- Na3TeF in Pm-3m: DFT-r2SCAN stiffness coefficient c11 65.2 GPa, stiffness coefficient c12 16.9 GPa, stiffness coefficient c44 23.3 GPa
- MnNi4Al3 in R-3m: DFT-r2SCAN stiffness coefficient c11 308 GPa, stiffness coefficient c12 121 GPa, stiffness coefficient c13 81.9 GPa, stiffness coefficient c33 344 GPa, stiffness coefficient c44 56.1 GPa, stiffness coefficient c14 -55.1 GPa